Simulation summary

At the r2SCAN level, Cu3 K1 Se2 (space group P-3m1, no. 164) shows a theoretical density of 4.227 g/cm^3, an average distance from each atom to its closest neighbor of 2.474 Å and a unit-cell parameter a of 5.197 Å.

According to r2SCAN, Bi1 C2 Zr3 (space group P63/mmc, no. 194) has a theoretical density of 8.33 g/cm^3, an E_hull (compound itself excluded from the hull) of -11 meV/atom, a crystal binding energy relative to isolated atoms of 6.62 eV per atom and an electronic density of states at the Fermi level N(EF) of 0.32 per eV per atom.

At the optB86b-vdW level, B2 Mo1 (space group R-3m, no. 166) shows a theoretical density of 6.81 g/cm^3, an E_hull (compound itself excluded from the hull) of 99 meV/atom and an electronic density of states at the Fermi level N(EF) of 0.14 per eV per atom. Measurements on B2 Mo1 (phase not stated) find a density of 7.78 g/cm³ (X-ray density from lattice constants).

According to r2SCAN+rVV10, amorphous Te0.51Se0.28Ge0.21 (remark: a learned potential made the glass) has a mass per unit volume of 5.01 g/cm^3.

At the r2SCAN+rVV10 level, amorphous Ta0.54Zr0.33Bi0.13O2.21 (remark: a learned potential made the glass) shows a density (d) of 7.327 g/cm^3, a Young modulus of 103.003 GPa, a ⟨CN_cation⟩ of 6.005, a mean bond length of 2.078 Å and a formation energy of -3.068 eV per atom.

At the r2SCAN level, Al5 Ni2 Ta1 (space group I4/mmm, no. 139) shows a theoretical density of 6.55 g/cm^3, an E_hull (compound itself excluded from the hull) of 48 meV/atom, a crystal binding energy relative to isolated atoms of 4.90 eV per atom and an electronic density of states at the Fermi level N(EF) of 0.29 per eV per atom.

According to r2SCAN, Cu4 Sn4 Ti3 (space group P-42m, no. 111) has a theoretical density of 6.80 g/cm^3, an E_hull (compound itself excluded from the hull) of 37 meV/atom and a crystal binding energy relative to isolated atoms of 4.02 eV per atom.

According to r2SCAN+rVV10, Ni2PTe2 (space group P63/mmc) has a theoretical density of 6.85 g/cm^3.

According to r2SCAN+U, Fe1 Nb1 O6 Sr2 (space group P21/c, no. 14) has a theoretical density of 5.57 g/cm^3.

At the r2SCAN level, Al7 C3 N3 (space group P63mc, no. 186) shows a theoretical density of 3.08 g/cm^3, an E_hull (compound itself excluded from the hull) of 110 meV/atom, a crystal binding energy relative to isolated atoms of 5.56 eV per atom and an electronic density of states at the Fermi level N(EF) of 0.10 per eV per atom. In the lab, it shows a density of 3.102 g/cm³ (X-ray density, X-ray diffraction).

According to r2SCAN, Ti2Zn3Si (space group Cmcm) has a theoretical density of 6.10 g/cm^3, an E_hull (compound itself excluded from the hull) of 58 meV/atom, a crystal binding energy relative to isolated atoms of 3.45 eV per atom and an electronic density of states at the Fermi level N(EF) of 0.41 per eV per atom.

At the r2SCAN level, Cs2 Mg2 O12 Pt1 Sb2 Ti1 (space group P-1, no. 2) shows a theoretical density of 5.25 g/cm^3, an E_hull (compound itself excluded from the hull) of 31 meV/atom and a crystal binding energy relative to isolated atoms of 4.77 eV per atom.

According to r2SCAN+rVV10, amorphous hafnium silicon zirconium oxynitride (Hf0.77Si0.15Zr0.08O0.959N0.694) (remark: a learned potential made the glass) has a mass per unit volume of 8.63 g/cm^3.

According to r2SCAN, CaAgTeF (space group P4/nmm) has a theoretical density of 5.87 g/cm^3, an E_hull (compound itself excluded from the hull) of 38 meV/atom and a crystal binding energy relative to isolated atoms of 4.10 eV per atom.

At the r2SCAN level, Ag1 Ba2 Ge3 Pt4 (space group P-4m2, no. 115) shows a theoretical density of 10.8 g/cm^3.

At the r2SCAN+rVV10 level, amorphous Hf0.67Al0.33O1.83 (remark: a learned potential made the glass) shows a mass per unit volume of 7.79 g/cm^3.